formula; space group; case; functional; remark; result
pyrite-type MgO2; -; holes; HSE06 + SOC; -; "thermopower at 300 K for a doping level of 1e+18 cm⁻³ 764 μV K⁻¹; thermopower at 300 K for a doping level of 1e+19 cm⁻³ 566 μV K⁻¹; thermopower at 300 K for a doping level of 1e+20 cm⁻³ 368 μV K⁻¹; thermopower at 300 K for a doping level of 1e+21 cm⁻³ 178 μV K⁻¹"
L12 TaIr3; -; holes; r2SCAN + SOC; The undoped crystal's own electrons and holes change the coefficient by 10 μV/K or more up to 10²¹ per cm³ at 300 K, up to 10²¹ at 600 K and up to 10²¹ at 900 K, and the second set's often at heavier doping and lower temperature too. Those values, of which some even have their sign reversed, hang on the overlap, and on giving electrons and holes the same relaxation time; "thermopower at 300 K for a doping level of 1e+18 cm⁻³ -1 μV K⁻¹; thermopower at 300 K for a doping level of 1e+19 cm⁻³ -1 μV K⁻¹; thermopower at 300 K for a doping level of 1e+20 cm⁻³ -1 μV K⁻¹; thermopower at 300 K for a doping level of 1e+21 cm⁻³ -1 μV K⁻¹"
ottemannite Sn2S3; -; holes; r2SCAN + SOC; The undoped crystal's own electrons and holes change the coefficient by 10 μV/K or more up to 10¹⁹ per cm³ at 900 K, and the second set's often at heavier doping and lower temperature too. Those values hang on the gap, and on giving electrons and holes the same relaxation time. r2SCAN usually makes a gap too narrow. HSE06 gives these bands a gap of 1.23 eV; "thermopower at 300 K for a doping level of 1e+18 cm⁻³ 541 μV K⁻¹; thermopower at 300 K for a doping level of 1e+19 cm⁻³ 345 μV K⁻¹; thermopower at 300 K for a doping level of 1e+20 cm⁻³ 165 μV K⁻¹; thermopower at 300 K for a doping level of 1e+21 cm⁻³ 31 μV K⁻¹"
beta-CaGe2; -; electrons; HSE06 + SOC; -; "thermopower at 300 K for a doping level of 1e+18 cm⁻³ -41 μV K⁻¹; thermopower at 300 K for a doping level of 1e+19 cm⁻³ -41 μV K⁻¹; thermopower at 300 K for a doping level of 1e+20 cm⁻³ -42 μV K⁻¹; thermopower at 300 K for a doping level of 1e+21 cm⁻³ -37 μV K⁻¹"
ZrSnO4; I41/a; electrons; HSE06 + SOC; -; "thermopower at 300 K for a doping level of 1e+18 cm⁻³ -404 μV K⁻¹; thermopower at 300 K for a doping level of 1e+19 cm⁻³ -213 μV K⁻¹; thermopower at 300 K for a doping level of 1e+20 cm⁻³ -70 μV K⁻¹; thermopower at 300 K for a doping level of 1e+21 cm⁻³ -37 μV K⁻¹"
CaPtP; Pmc2_1; electrons; HSE06 + SOC; -; "thermopower at 300 K for a doping level of 1e+18 cm⁻³ -25 μV K⁻¹; thermopower at 300 K for a doping level of 1e+19 cm⁻³ -60 μV K⁻¹; thermopower at 300 K for a doping level of 1e+20 cm⁻³ -111 μV K⁻¹; thermopower at 300 K for a doping level of 1e+21 cm⁻³ -29 μV K⁻¹"
Cu2ZnSiTe2Se2; Fmm2; electrons; HSE06 + SOC; -; "thermopower at 300 K for a doping level of 1e+18 cm⁻³ -320 μV K⁻¹; thermopower at 300 K for a doping level of 1e+19 cm⁻³ -146 μV K⁻¹; thermopower at 300 K for a doping level of 1e+20 cm⁻³ -52 μV K⁻¹"
SnNbF7; P2_1/m; holes; r2SCAN + SOC; -; "thermopower at 300 K for a doping level of 1e+18 cm⁻³ 752 μV K⁻¹; thermopower at 300 K for a doping level of 1e+19 cm⁻³ 553 μV K⁻¹; thermopower at 300 K for a doping level of 1e+20 cm⁻³ 355 μV K⁻¹; thermopower at 300 K for a doping level of 1e+21 cm⁻³ 158 μV K⁻¹"
Be2SnGeP4; I-4; holes; r2SCAN + SOC; -; "thermopower at 300 K for a doping level of 1e+18 cm⁻³ 456 μV K⁻¹; thermopower at 300 K for a doping level of 1e+19 cm⁻³ 269 μV K⁻¹; thermopower at 300 K for a doping level of 1e+20 cm⁻³ 120 μV K⁻¹; thermopower at 300 K for a doping level of 1e+21 cm⁻³ 41 μV K⁻¹"
Ba(BF4)(PF6); P-62m; holes; r2SCAN + SOC; The holes are so heavy that they may hop rather than move in bands, which the calculation assumes; "thermopower at 300 K for a doping level of 1e+18 cm⁻³ 780 μV K⁻¹; thermopower at 300 K for a doping level of 1e+19 cm⁻³ 582 μV K⁻¹; thermopower at 300 K for a doping level of 1e+20 cm⁻³ 383 μV K⁻¹; thermopower at 300 K for a doping level of 1e+21 cm⁻³ 186 μV K⁻¹"
γ-GaSe; -; holes; HSE06 + SOC; -; "thermopower at 300 K for a doping level of 1e+18 cm⁻³ 430 μV K⁻¹; thermopower at 300 K for a doping level of 1e+19 cm⁻³ 237 μV K⁻¹; thermopower at 300 K for a doping level of 1e+20 cm⁻³ 83 μV K⁻¹; thermopower at 300 K for a doping level of 1e+21 cm⁻³ 20 μV K⁻¹"
As4Se3; R-3m; holes; r2SCAN + SOC; The undoped crystal's own electrons and holes change the coefficient by 10 μV/K or more up to 10¹⁹ per cm³ at 300 K, up to 10²⁰ at 600 K and up to 10²⁰ at 900 K, and the second set's often at heavier doping and lower temperature too. Those values, of which some even have their sign reversed, hang on the gap, and on giving electrons and holes the same relaxation time. r2SCAN usually makes a gap too narrow. HSE06 gives these bands a gap of 0.14 eV; "thermopower at 300 K for a doping level of 1e+18 cm⁻³ 46 μV K⁻¹; thermopower at 300 K for a doping level of 1e+19 cm⁻³ 155 μV K⁻¹; thermopower at 300 K for a doping level of 1e+20 cm⁻³ 68 μV K⁻¹"
AgAsF6; R-3; holes; r2SCAN + SOC; The holes are so heavy that they may hop rather than move in bands, which the calculation assumes; "thermopower at 300 K for a doping level of 1e+18 cm⁻³ 890 μV K⁻¹; thermopower at 300 K for a doping level of 1e+19 cm⁻³ 692 μV K⁻¹; thermopower at 300 K for a doping level of 1e+20 cm⁻³ 493 μV K⁻¹; thermopower at 300 K for a doping level of 1e+21 cm⁻³ 293 μV K⁻¹"
Sr2GeO4; P2_1/c; electrons; r2SCAN + SOC; -; "thermopower at 300 K for a doping level of 1e+18 cm⁻³ -378 μV K⁻¹; thermopower at 300 K for a doping level of 1e+19 cm⁻³ -190 μV K⁻¹; thermopower at 300 K for a doping level of 1e+20 cm⁻³ -57 μV K⁻¹"
PdGa; P213; holes; r2SCAN + SOC; The undoped crystal's own electrons and holes change the coefficient by 10 μV/K or more up to 10²¹ per cm³ at 300 K, up to 10²¹ at 600 K and up to 10²¹ at 900 K, and the second set's often at heavier doping and lower temperature too. Those values hang on the overlap, and on giving electrons and holes the same relaxation time. HSE06 gives these bands no gap; "thermopower at 300 K for a doping level of 1e+18 cm⁻³ 8 μV K⁻¹; thermopower at 300 K for a doping level of 1e+19 cm⁻³ 8 μV K⁻¹; thermopower at 300 K for a doping level of 1e+20 cm⁻³ 8 μV K⁻¹; thermopower at 300 K for a doping level of 1e+21 cm⁻³ 10 μV K⁻¹"
Ga(IO3)3; P6_3; electrons; r2SCAN + SOC; -; "thermopower at 300 K for a doping level of 1e+18 cm⁻³ -634 μV K⁻¹; thermopower at 300 K for a doping level of 1e+19 cm⁻³ -436 μV K⁻¹; thermopower at 300 K for a doping level of 1e+20 cm⁻³ -243 μV K⁻¹; thermopower at 300 K for a doping level of 1e+21 cm⁻³ -52 μV K⁻¹"
Mg2ZnF6; Pnnm; holes; r2SCAN + SOC; The holes are so heavy that they may hop rather than move in bands, which the calculation assumes; "thermopower at 300 K for a doping level of 1e+18 cm⁻³ 809 μV K⁻¹; thermopower at 300 K for a doping level of 1e+19 cm⁻³ 611 μV K⁻¹; thermopower at 300 K for a doping level of 1e+20 cm⁻³ 412 μV K⁻¹; thermopower at 300 K for a doping level of 1e+21 cm⁻³ 213 μV K⁻¹"
Be2SeS; I-42d; electrons; r2SCAN + SOC; -; "thermopower at 300 K for a doping level of 1e+18 cm⁻³ -468 μV K⁻¹; thermopower at 300 K for a doping level of 1e+19 cm⁻³ -274 μV K⁻¹; thermopower at 300 K for a doping level of 1e+20 cm⁻³ -106 μV K⁻¹; thermopower at 300 K for a doping level of 1e+21 cm⁻³ -26 μV K⁻¹"
CaSn2O5; Cmcm; electrons; r2SCAN + SOC; -; "thermopower at 300 K for a doping level of 1e+18 cm⁻³ -340 μV K⁻¹; thermopower at 300 K for a doping level of 1e+19 cm⁻³ -158 μV K⁻¹; thermopower at 300 K for a doping level of 1e+20 cm⁻³ -43 μV K⁻¹"
AgGaSeS; I212121; electrons; r2SCAN + SOC; -; "thermopower at 300 K for a doping level of 1e+18 cm⁻³ -249 μV K⁻¹; thermopower at 300 K for a doping level of 1e+19 cm⁻³ -92 μV K⁻¹; thermopower at 300 K for a doping level of 1e+20 cm⁻³ -25 μV K⁻¹"
In3HfF7; Cm; electrons; r2SCAN + SOC; -; "thermopower at 300 K for a doping level of 1e+18 cm⁻³ -530 μV K⁻¹; thermopower at 300 K for a doping level of 1e+19 cm⁻³ -332 μV K⁻¹; thermopower at 300 K for a doping level of 1e+20 cm⁻³ -144 μV K⁻¹; thermopower at 300 K for a doping level of 1e+21 cm⁻³ -33 μV K⁻¹"
LiRhO2; Fd-3m; holes; HSE06 + SOC; -; "thermopower at 300 K for a doping level of 1e+18 cm⁻³ 791 μV K⁻¹; thermopower at 300 K for a doping level of 1e+19 cm⁻³ 593 μV K⁻¹; thermopower at 300 K for a doping level of 1e+20 cm⁻³ 395 μV K⁻¹; thermopower at 300 K for a doping level of 1e+21 cm⁻³ 205 μV K⁻¹"
MgZnTe2; P3m1; holes; HSE06 + SOC; -; "thermopower at 300 K for a doping level of 1e+18 cm⁻³ 428 μV K⁻¹; thermopower at 300 K for a doping level of 1e+19 cm⁻³ 244 μV K⁻¹; thermopower at 300 K for a doping level of 1e+20 cm⁻³ 120 μV K⁻¹; thermopower at 300 K for a doping level of 1e+21 cm⁻³ 32 μV K⁻¹"
alpha-ZnCl2; -; holes; HSE06 + SOC; -; "thermopower at 300 K for a doping level of 1e+18 cm⁻³ 654 μV K⁻¹; thermopower at 300 K for a doping level of 1e+19 cm⁻³ 457 μV K⁻¹; thermopower at 300 K for a doping level of 1e+20 cm⁻³ 267 μV K⁻¹; thermopower at 300 K for a doping level of 1e+21 cm⁻³ 118 μV K⁻¹"
BaBAsO5; P3_121; holes; r2SCAN + SOC; -; "thermopower at 300 K for a doping level of 1e+18 cm⁻³ 689 μV K⁻¹; thermopower at 300 K for a doping level of 1e+19 cm⁻³ 490 μV K⁻¹; thermopower at 300 K for a doping level of 1e+20 cm⁻³ 293 μV K⁻¹; thermopower at 300 K for a doping level of 1e+21 cm⁻³ 89 μV K⁻¹"
MgSO4; Pnma; electrons; HSE06 + SOC; -; "thermopower at 300 K for a doping level of 1e+18 cm⁻³ -405 μV K⁻¹; thermopower at 300 K for a doping level of 1e+19 cm⁻³ -214 μV K⁻¹; thermopower at 300 K for a doping level of 1e+20 cm⁻³ -69 μV K⁻¹"
Na2Al(OH)4Cl; P4/nmm; electrons; r2SCAN + SOC; -; "thermopower at 300 K for a doping level of 1e+18 cm⁻³ -395 μV K⁻¹; thermopower at 300 K for a doping level of 1e+19 cm⁻³ -205 μV K⁻¹; thermopower at 300 K for a doping level of 1e+20 cm⁻³ -64 μV K⁻¹"
Ag3PS4; Pmn21; electrons; r2SCAN + SOC; -; "thermopower at 300 K for a doping level of 1e+18 cm⁻³ -316 μV K⁻¹; thermopower at 300 K for a doping level of 1e+19 cm⁻³ -138 μV K⁻¹; thermopower at 300 K for a doping level of 1e+20 cm⁻³ -38 μV K⁻¹"
MgTa2O6; P321; holes; r2SCAN + SOC; -; "thermopower at 300 K for a doping level of 1e+18 cm⁻³ 775 μV K⁻¹; thermopower at 300 K for a doping level of 1e+19 cm⁻³ 577 μV K⁻¹; thermopower at 300 K for a doping level of 1e+20 cm⁻³ 382 μV K⁻¹; thermopower at 300 K for a doping level of 1e+21 cm⁻³ 199 μV K⁻¹"
MgB4; Pnma; holes; HSE06 + SOC; -; "thermopower at 300 K for a doping level of 1e+18 cm⁻³ 359 μV K⁻¹; thermopower at 300 K for a doping level of 1e+19 cm⁻³ 172 μV K⁻¹; thermopower at 300 K for a doping level of 1e+20 cm⁻³ 48 μV K⁻¹"
KGaH4; Pnma; holes; r2SCAN + SOC; -; "thermopower at 300 K for a doping level of 1e+18 cm⁻³ 678 μV K⁻¹; thermopower at 300 K for a doping level of 1e+19 cm⁻³ 480 μV K⁻¹; thermopower at 300 K for a doping level of 1e+20 cm⁻³ 286 μV K⁻¹; thermopower at 300 K for a doping level of 1e+21 cm⁻³ 119 μV K⁻¹"
RhSnTe; P21/c; electrons; r2SCAN + SOC; The undoped crystal's own electrons and holes change the coefficient by 10 μV/K or more up to 10¹⁸ per cm³ at 300 K, up to 10¹⁹ at 600 K and up to 10²⁰ at 900 K, and the second set's often at heavier doping and lower temperature too. Those values, of which some even have their sign reversed, hang on the gap, and on giving electrons and holes the same relaxation time. r2SCAN usually makes a gap too narrow. HSE06 gives these bands a gap of 0.49 eV; "thermopower at 300 K for a doping level of 1e+18 cm⁻³ -398 μV K⁻¹; thermopower at 300 K for a doping level of 1e+19 cm⁻³ -239 μV K⁻¹; thermopower at 300 K for a doping level of 1e+20 cm⁻³ -123 μV K⁻¹; thermopower at 300 K for a doping level of 1e+21 cm⁻³ -61 μV K⁻¹"